First-principles data

According to r2SCAN with spin–orbit coupling, BaIr4S8 [C2/m, No. 12] (remark: The undoped crystal's own electrons and holes change the coefficient by 10 μV/K or more up to 10¹⁹ per cm³ at 900 K, and the second set's often at heavier doping and lower temperature too. Those values hang on the gap, and on giving electrons and holes the same relaxation time. r2SCAN usually makes a gap too narrow. HSE06 gives these bands a gap of 1.61 eV) has a thermoelectric power of the undoped crystal along its lowest-resistivity direction at 600 K of -36 μV K⁻¹, a thermoelectric power of the undoped crystal along its lowest-resistivity direction at 900 K of 22 μV K⁻¹, a 600 K undoped thermopower along the axis of second-highest σ of -217 μV K⁻¹, an undoped Seebeck coefficient along the third-best conducting direction at 600 K of -484 μV K⁻¹ and an undoped Seebeck coefficient along the third-best conducting direction at 900 K of -351 μV K⁻¹.
According to HSE06 with spin–orbit coupling, zuktamrurite (iron diphosphide) has a S (undoped, 900 K) of 155 μV K⁻¹.
According to HSE06 with spin–orbit coupling, CdSnAsP [I2_12_12_1, No. 24] has an a-axis Seebeck coefficient α_a (undoped, T = 600 K) of -460 μV K⁻¹, an a-axis Seebeck coefficient α_a (undoped, T = 900 K) of -293 μV K⁻¹, an intrinsic b-axis thermopower at 600 K of -472 μV K⁻¹, an intrinsic b-axis thermopower at 900 K of -295 μV K⁻¹, an undoped c-axis Seebeck coefficient at 600 K of -459 μV K⁻¹ and an undoped c-axis Seebeck coefficient at 900 K of -292 μV K⁻¹.
According to HSE06 with spin–orbit coupling, Ba2Ge [Pnma, No. 62] has an undoped c-axis Seebeck coefficient at room temperature of -123 μV K⁻¹.
At the HSE06 with spin–orbit coupling level, WCoB [Pnma, No. 62] shows a S (undoped, 300 K) of -6 μV K⁻¹, a S (undoped, 600 K) of -10 μV K⁻¹ and a S (undoped, 900 K) of -8 μV K⁻¹.
According to HSE06 with spin–orbit coupling, In2SiS3 [P-1, No. 2] has a S (undoped, 600 K) of -12 μV K⁻¹ and a S (undoped, 900 K) of 9 μV K⁻¹.
According to r2SCAN with spin–orbit coupling, pyrite-type PbO2 [Pa-3] (remark: The undoped crystal's own electrons and holes change the coefficient by 10 μV/K or more up to 10²¹ per cm³ at 300 K, up to 10²¹ at 600 K and up to 10²¹ at 900 K, and the second set's often at heavier doping and lower temperature too. Those values, of which some even have their sign reversed, hang on the overlap, and on giving electrons and holes the same relaxation time. r2SCAN can close a real gap. HSE06 gives these bands no gap) has a S (undoped, 300 K) of 12 μV K⁻¹, a S (undoped, 600 K) of -22 μV K⁻¹ and a S (undoped, 900 K) of -42 μV K⁻¹.
At the HSE06 with spin–orbit coupling level, Mg2HfTiN4 [P2/m, No. 10] shows a thermoelectric power of the undoped crystal along its lowest-resistivity direction at 900 K of -232 μV K⁻¹, a 900 K undoped thermopower along the axis of second-highest σ of -114 μV K⁻¹ and an undoped Seebeck coefficient along the third-best conducting direction at 900 K of -370 μV K⁻¹.
At the HSE06 with spin–orbit coupling level, Y2ZnSe4 spinel shows a S (undoped, 600 K) of -391 μV K⁻¹ and a S (undoped, 900 K) of -269 μV K⁻¹.
At the r2SCAN with spin–orbit coupling level, YCuPb [P6_3mc, No. 186] (remark: The undoped crystal's own electrons and holes change the coefficient by 10 μV/K or more up to 10²⁰ per cm³ at 300 K, up to 10²⁰ at 600 K and up to 10²¹ at 900 K, and the second set's often at heavier doping and lower temperature too. Those values, of which some even have their sign reversed, hang on the overlap, and on giving electrons and holes the same relaxation time. r2SCAN can close a real gap. HSE06 gives these bands no gap) shows a S (undoped, 300 K) of -17 μV K⁻¹, a S (undoped, 600 K) of -29 μV K⁻¹ and a S (undoped, 900 K) of -35 μV K⁻¹.
According to HSE06 with spin–orbit coupling, rocksalt tin(II) selenide has a S (undoped, 300 K) of -71 μV K⁻¹, a S (undoped, 600 K) of -36 μV K⁻¹ and a S (undoped, 900 K) of -14 μV K⁻¹.
According to HSE06 with spin–orbit coupling, 1T-titanium(IV) sulfide has an a-axis Seebeck coefficient α_a (undoped, T = 300 K) of 437 μV K⁻¹, an a-axis Seebeck coefficient α_a (undoped, T = 600 K) of 194 μV K⁻¹, an a-axis Seebeck coefficient α_a (undoped, T = 900 K) of 106 μV K⁻¹, an undoped c-axis Seebeck coefficient at room temperature of -551 μV K⁻¹, an undoped c-axis Seebeck coefficient at 600 K of 16 μV K⁻¹ and an undoped c-axis Seebeck coefficient at 900 K of 204 μV K⁻¹.
At the r2SCAN with spin–orbit coupling level, K2AgVS4 [Fddd] shows a S (undoped, 900 K) of 684 μV K⁻¹.
According to r2SCAN with spin–orbit coupling, Li2B2Se5 [C2/c, No. 15] has a thermoelectric power of the undoped crystal along its lowest-resistivity direction at 900 K of -636 μV K⁻¹.
According to r2SCAN with spin–orbit coupling, Ba3Si4 [P4_2/mnm, No. 136] (remark: The undoped crystal's own electrons and holes change the coefficient by 10 μV/K or more up to 10¹⁹ per cm³ at 300 K, up to 10²⁰ at 600 K and up to 10²¹ at 900 K, and the second set's often at heavier doping and lower temperature too. Those values, of which some even have their sign reversed, hang on the gap, and on giving electrons and holes the same relaxation time. r2SCAN usually makes a gap too narrow. HSE06 gives these bands a gap of 0.33 eV) has a S (undoped, 300 K) of -67 μV K⁻¹, a S (undoped, 600 K) of -94 μV K⁻¹ and a S (undoped, 900 K) of -128 μV K⁻¹.
At the r2SCAN with spin–orbit coupling level, BaPb [Cmcm] (remark: The undoped crystal's own electrons and holes change the coefficient by 10 μV/K or more up to 10²¹ per cm³ at 300 K, up to 10²¹ at 600 K and up to 10²¹ at 900 K, and the second set's often at heavier doping and lower temperature too. Those values, of which some even have their sign reversed, hang on the overlap, and on giving electrons and holes the same relaxation time. r2SCAN can close a real gap. HSE06 gives these bands no gap) shows a S (undoped, 300 K) of -8 μV K⁻¹, a S (undoped, 600 K) of -15 μV K⁻¹ and a S (undoped, 900 K) of -23 μV K⁻¹.
According to r2SCAN with spin–orbit coupling, Ag2GeS3 [Cmc21] (remark: The undoped crystal's own electrons and holes change the coefficient by 10 μV/K or more up to 10¹⁸ per cm³ at 900 K, and the second set's often at heavier doping and lower temperature too. Those values hang on the gap, and on giving electrons and holes the same relaxation time. r2SCAN usually makes a gap too narrow. HSE06 gives these bands a gap of 1.62 eV) has a S (undoped, 600 K) of -563 μV K⁻¹ and a S (undoped, 900 K) of -390 μV K⁻¹.
According to r2SCAN with spin–orbit coupling, PdSe2 [C2/c] (remark: The undoped crystal's own electrons and holes change the coefficient by 10 μV/K or more up to 10¹⁹ per cm³ at 300 K, up to 10²⁰ at 600 K and up to 10²¹ at 900 K, and the second set's often at heavier doping and lower temperature too. Those values, of which some even have their sign reversed, hang on the gap, and on giving electrons and holes the same relaxation time. r2SCAN usually makes a gap too narrow. HSE06 gives these bands a gap of 0.71 eV) has a thermoelectric power of the undoped crystal along its lowest-resistivity direction at room temperature of -259 μV K⁻¹, a thermoelectric power of the undoped crystal along its lowest-resistivity direction at 600 K of -153 μV K⁻¹, a thermoelectric power of the undoped crystal along its lowest-resistivity direction at 900 K of -118 μV K⁻¹, a 300 K undoped thermopower along the axis of second-highest σ of -23 μV K⁻¹, a 600 K undoped thermopower along the axis of second-highest σ of 15 μV K⁻¹ and a 900 K undoped thermopower along the axis of second-highest σ of 20 μV K⁻¹.
At the HSE06 with spin–orbit coupling level, silver orthotellurate (Ag6TeO6) [R-3, No. 148] shows a S (undoped, 900 K) of -435 μV K⁻¹.
According to r2SCAN with spin–orbit coupling, Ca3Al2Si2 [Immm, No. 71] (remark: The undoped crystal's own electrons and holes change the coefficient by 10 μV/K or more up to 10²¹ per cm³ at 300 K, up to 10²¹ at 600 K and up to 10²¹ at 900 K, and the second set's often at heavier doping and lower temperature too. Those values, of which some even have their sign reversed, hang on the overlap, and on giving electrons and holes the same relaxation time. r2SCAN can close a real gap. HSE06 gives these bands no gap) has an undoped c-axis Seebeck coefficient at room temperature of -4 μV K⁻¹, an undoped c-axis Seebeck coefficient at 600 K of -13 μV K⁻¹ and an undoped c-axis Seebeck coefficient at 900 K of -27 μV K⁻¹.
At the r2SCAN with spin–orbit coupling level, indium monobismuthide (InBi) [P4/nmm, No. 129] (remark: The undoped crystal's own electrons and holes change the coefficient by 10 μV/K or more up to 10²⁰ per cm³ at 300 K, up to 10²¹ at 600 K and up to 10²¹ at 900 K, and the second set's often at heavier doping and lower temperature too. Those values hang on the overlap, and on giving electrons and holes the same relaxation time. r2SCAN can close a real gap. HSE06 gives these bands no gap) shows a S (undoped, 300 K) of 34 μV K⁻¹, a S (undoped, 600 K) of 40 μV K⁻¹ and a S (undoped, 900 K) of 37 μV K⁻¹.
At the r2SCAN with spin–orbit coupling level, Mg2ZnN2 [I4/mmm, No. 139] (remark: The undoped crystal's own electrons and holes change the coefficient by 10 μV/K or more up to 10¹⁸ per cm³ at 600 K and up to 10¹⁹ at 900 K, and the second set's often at heavier doping and lower temperature too. Those values, of which some even have their sign reversed, hang on the gap, and on giving electrons and holes the same relaxation time. r2SCAN usually makes a gap too narrow. HSE06 gives these bands a gap of 1.33 eV) shows an a-axis Seebeck coefficient α_a (undoped, T = 600 K) of -153 μV K⁻¹, an a-axis Seebeck coefficient α_a (undoped, T = 900 K) of -95 μV K⁻¹, an undoped c-axis Seebeck coefficient at 600 K of -364 μV K⁻¹ and an undoped c-axis Seebeck coefficient at 900 K of -246 μV K⁻¹.
At the r2SCAN with spin–orbit coupling level, BiGaSe3 [Ama2] (remark: The undoped crystal's own electrons and holes change the coefficient by 10 μV/K or more up to 10¹⁸ per cm³ at 900 K, and the second set's often at heavier doping and lower temperature too. Those values hang on the gap, and on giving electrons and holes the same relaxation time. r2SCAN usually makes a gap too narrow. HSE06 gives these bands a gap of 1.48 eV) shows an a-axis Seebeck coefficient α_a (undoped, T = 900 K) of -27 μV K⁻¹, an intrinsic b-axis thermopower at 600 K of -828 μV K⁻¹, an intrinsic b-axis thermopower at 900 K of -540 μV K⁻¹, an undoped c-axis Seebeck coefficient at 600 K of -346 μV K⁻¹ and an undoped c-axis Seebeck coefficient at 900 K of -218 μV K⁻¹.
According to HSE06 with spin–orbit coupling, CaIn2P2 [R-3m, No. 166] has a S (undoped, 600 K) of 68 μV K⁻¹ and a S (undoped, 900 K) of 45 μV K⁻¹.
At the HSE06 with spin–orbit coupling level, BaCu2SiTe4 [I222] shows an undoped c-axis Seebeck coefficient at room temperature of -256 μV K⁻¹, an undoped c-axis Seebeck coefficient at 600 K of -148 μV K⁻¹ and an undoped c-axis Seebeck coefficient at 900 K of -117 μV K⁻¹.
According to r2SCAN with spin–orbit coupling, chalcopyrite CdSnSb2 (remark: The undoped crystal's own electrons and holes change the coefficient by 10 μV/K or more up to 10¹⁹ per cm³ at 300 K, up to 10¹⁹ at 600 K and up to 10²⁰ at 900 K, and the second set's often at heavier doping and lower temperature too. Those values, of which some even have their sign reversed, hang on the gap, and on giving electrons and holes the same relaxation time. r2SCAN usually makes a gap too narrow) has a S (undoped, 300 K) of -69 μV K⁻¹, a S (undoped, 600 K) of -87 μV K⁻¹ and a S (undoped, 900 K) of -113 μV K⁻¹.
According to r2SCAN with spin–orbit coupling, La3Ge3Cl2 [C2/m] (remark: The undoped crystal's own electrons and holes change the coefficient by 10 μV/K or more up to 10²¹ per cm³ at 300 K, up to 10²¹ at 600 K and up to 10²¹ at 900 K, and the second set's often at heavier doping and lower temperature too. Those values, of which some even have their sign reversed, hang on the overlap, and on giving electrons and holes the same relaxation time. r2SCAN can close a real gap. HSE06 gives these bands no gap) has a S (undoped, 300 K) of -10 μV K⁻¹, a S (undoped, 600 K) of -20 μV K⁻¹ and a S (undoped, 900 K) of -32 μV K⁻¹.
According to r2SCAN with spin–orbit coupling, wolframite-type indium orthovanadate [P2/c, No. 13] has a thermoelectric power of the undoped crystal along its lowest-resistivity direction at 900 K of 330 μV K⁻¹, a 900 K undoped thermopower along the axis of second-highest σ of 205 μV K⁻¹ and an undoped Seebeck coefficient along the third-best conducting direction at 900 K of -553 μV K⁻¹.
According to r2SCAN with spin–orbit coupling, SrNb8O14 [Pbam, No. 55] (remark: The undoped crystal's own electrons and holes change the coefficient by 10 μV/K or more up to 10¹⁸ per cm³ at 300 K, up to 10²⁰ at 600 K and up to 10²¹ at 900 K, and the second set's often at heavier doping and lower temperature too. Those values, of which some even have their sign reversed, hang on the gap, and on giving electrons and holes the same relaxation time. r2SCAN usually makes a gap too narrow. HSE06 gives these bands a gap of 0.92 eV) has an a-axis Seebeck coefficient α_a (undoped, T = 300 K) of -274 μV K⁻¹, an a-axis Seebeck coefficient α_a (undoped, T = 600 K) of -228 μV K⁻¹, an a-axis Seebeck coefficient α_a (undoped, T = 900 K) of -176 μV K⁻¹, an intrinsic b-axis thermopower at room temperature of 166 μV K⁻¹, an intrinsic b-axis thermopower at 600 K of 30 μV K⁻¹ and an intrinsic b-axis thermopower at 900 K of -6 μV K⁻¹.
At the r2SCAN with spin–orbit coupling level, Ba2Ca2P2O [I4/mmm, No. 139] (remark: The undoped crystal's own electrons and holes change the coefficient by 10 μV/K or more up to 10¹⁸ per cm³ at 900 K, and the second set's often at heavier doping and lower temperature too. Those values hang on the gap, and on giving electrons and holes the same relaxation time. r2SCAN usually makes a gap too narrow. HSE06 gives these bands a gap of 1.09 eV) shows an a-axis Seebeck coefficient α_a (undoped, T = 600 K) of -146 μV K⁻¹, an a-axis Seebeck coefficient α_a (undoped, T = 900 K) of -147 μV K⁻¹ and an undoped c-axis Seebeck coefficient at 600 K of -136 μV K⁻¹.
At the r2SCAN with spin–orbit coupling level, hexagonal holmium(III) hydride (remark: The undoped crystal's own electrons and holes change the coefficient by 10 μV/K or more up to 10¹⁹ per cm³ at 300 K, up to 10¹⁹ at 600 K and up to 10²⁰ at 900 K, and the second set's often at heavier doping and lower temperature too. Those values hang on the gap, and on giving electrons and holes the same relaxation time. r2SCAN usually makes a gap too narrow. In the DFT code and without spin-orbit coupling, HSE06 gives these bands a gap of 0.18 eV) shows a S (undoped, 300 K) of 10 μV K⁻¹, a S (undoped, 600 K) of 12 μV K⁻¹ and a S (undoped, 900 K) of 12 μV K⁻¹.
At the HSE06 with spin–orbit coupling level, AsSeS [C2/m, No. 12] shows a thermoelectric power of the undoped crystal along its lowest-resistivity direction at 600 K of -613 μV K⁻¹, a thermoelectric power of the undoped crystal along its lowest-resistivity direction at 900 K of -452 μV K⁻¹, a 600 K undoped thermopower along the axis of second-highest σ of 563 μV K⁻¹, a 900 K undoped thermopower along the axis of second-highest σ of 440 μV K⁻¹, an undoped Seebeck coefficient along the third-best conducting direction at 600 K of 312 μV K⁻¹ and an undoped Seebeck coefficient along the third-best conducting direction at 900 K of 252 μV K⁻¹.